DFT results

formula  space group  system  theory  remark  result
Fr2KErCl6  Fm-3m  -  r2SCAN+rVV10 shifted to the HSE06 gap  -  threshold energy for direct absorption of 10 per micrometer 6.90 eV; direct-transition absorption coefficient α(589 nm) 0.00 per μm; theoretical maximum power conversion efficiency of a 0.5 μm thick solar cell from direct absorption 0.0 %
Ag2MnF8  C2/m  -  r2SCAN+U  -  formation energy relative to the convex hull 39 meV per atom; theoretical density 4.86 g/cc
Cs2S2O3·H2O  C2/m  -  r2SCAN  -  number of 5p electrons per cesium atom in filled states 6.0; Cs 5p-band center vs. VBM (occupied states) -6.88 eV; number of 1s electrons per hydrogen atom in filled states 0.4; H 1s-band center vs. VBM (occupied states) -7.37 eV; number of 3p electrons per sulfur atom in filled states 3.0; S 3p-band center vs. VBM (occupied states) -2.06 eV
Zr6GaBi  Pm-3  -  r2SCAN  -  interband contribution to ε_2 at 3 eV 14; interband contribution to ε_2 at 5 eV 9.5
Sc6Pt5Ga  Cmmm  -  r2SCAN  -  ΔH_f -1.20 eV/atom
Cr2Rh3  I4/mmm  -  r2SCAN  -  real part of the relative permittivity at 633 nm -15; dielectric loss factor ε″ at 633 nm wavelength 29
Sc2Ru3Sn  P-3m1  -  r2SCAN  -  ΔH_f -0.56 eV/atom
KTlIn2I8  I-4m2  -  r2SCAN+rVV10  -  ΔH_f -0.78 eV/atom
ScTa2N3  P63/mmc  -  r2SCAN  -  net magnetization 0.00 μ_B/atom
Sr3PtTe4  Pmma  -  r2SCAN  -  theoretical lowest direct bandgap 1.29 eV
C14H21NO3  P21  -  r2SCAN+rVV10  -  electron effective mass along [010] 4.9 mₑ; electron effective mass m_e* along the a direction 27 mₑ
Cs2Li2NbTe4  C222  -  r2SCAN+rVV10  -  minimum Nb–Te interatomic distance 2.67 Å; minimum Li–Te interatomic distance 2.78 Å; minimum Cs–Te interatomic distance 3.91 Å
GaAl4  I4/mmm  -  r2SCAN  -  plasma frequency 11.49 eV; r.m.s. Fermi speed 15.1 ×10⁵ m/s; electrical resistivity times electron MFP 5.96 ×10⁻¹⁶ Ω m²; plasma frequency along the direction where it is lowest 11.40 eV; Drude plasma energy (maximum over directions) 11.54 eV; product of bulk resistivity and mean free path (ρ_0λ) along the optimal axis 5.91 ×10⁻¹⁶ Ω m²
CsRe3O6F10  P-1  -  r2SCAN  -  stiffness matrix element C44 5.4 GPa; stiffness matrix element C55 7.4 GPa; stiffness matrix element C66 4.4 GPa; stiffness matrix element C14 0.7 GPa; stiffness matrix element C15 -1.3 GPa; stiffness matrix element C16 1.5 GPa
KH3Se2O8  P21/c  Pr substitutional on K (PrK)  HSE06  further charges may be stable; 4f levels left out  charge-state transition level (2+/0) referenced to the VBM 2.87 eV; charge-state transition level (2+/0) under the CBM 2.96 eV
Tl3CoBr5  I4/mcm  -  r2SCAN+U+rVV10  -  Co-projected spin moment magnitude from a calculation with spin-orbit coupling 2.58 Bohr magnetons
Zr4W2Re7  R-3m  -  r2SCAN  -  theoretical density 15.07 g/cc; formation energy ΔE_cp relative to the most competing phases 48 meV per atom; cohesive energy E_c 7.34 eV/atom; density of states at the Fermi level 0.65 per eV per atom
monoclinic Sr2ZnWO6  -  O-site vacancy (VO), Wyckoff position 4e at (0.31, 0.24, 0.03)  r2SCAN with HSE06 band edges  The perfect crystal gains by a distortion that a defect or a carrier set off in another calculation, so it is probably unstable at 0 K, and these numbers are for the undistorted form  spectral width of the emission at T = 300 K (h⁺ capture, initial q = 0) 0.72 eV
Rb2LiInP2  Ibam  -  r2SCAN+rVV10  -  formation energy relative to the convex hull 0.0 meV per atom; cohesive energy E_c 2.80 eV/atom; theoretical density 3.69 g/cc
TlRuCl6  R-3m  -  r2SCAN+rVV10  -  ΔH_f -0.87 eV/atom
Ba3FeRhO6  R-3c  temperature: 300 K  r2SCAN+U  -  cubic anharmonic force as a percentage of the harmonic force at classical thermal displacements 15; four-phonon percentage of the total scattering rate of heat-carrying phonons 5; 100 × κ_C/(κ_P + κ_C) 9
La5Ni2  C2/c  -  r2SCAN  -  worst-axis ρ_0λ 33.6 ×10⁻¹⁶ Ω m²
Zr3Al3C5  P63/mmc  -  r2SCAN  -  daylight transmission at 10 nm thickness 55 %; width of the hyperbolic region 0.73 eV; average interband ε₂ between 800 and 2500 nm 3.6
tetragonal K2HgO2(001) deposited on orthorhombic SrCaSi(001)  -  -  r2SCAN+rVV10 with HSE06 band edges  -  hole barrier from the film into the substrate -2.86 eV; electron barrier from the substrate into the film -0.42 eV
MnFeCo2Ge2  Pmc21  1/1 SL  r2SCAN  doubtful: two programs disagree under PBEsol  optical constant k at λ = 589 nm 3.367
Bi3IrO7  P-1  -  HSE06  -  theoretical energy gap 0.60 eV
CaVO2H  P4/mmm  -  GAM  -  near-Fermi-level density of states (DOS, window half-width ≈ 0.4 eV) 0.491 states/eV per atom; largest atomic spin magnetic moment 1.581 Bohr magnetons
double perovskite Sr2AlTaO6  Fm-3m  at 2.5 GPa  PBEsol  -  average volume per atom 11.6 Å³ per atom
V5Mo4Re  P4/mmm  -  r2SCAN  -  L* 81; a* coordinate in CIELAB color space -1; b* value 3; C* (CIELAB color) 3
ZnGaPS  P3m1  -  r2SCAN  -  ΔH_f -0.73 eV/atom
NbAl  P21/m  -  r2SCAN+rVV10+SOC  -  theoretical energy gap 0.00 eV
La2PtCuSi4  Amm2  -  r2SCAN  -  minimum Cu–Si interatomic distance 2.38 Å; minimum Pt–Si interatomic distance 2.42 Å; nearest-neighbour spacing d(Si–Si) 2.44 Å; minimum La–Si interatomic distance 3.14 Å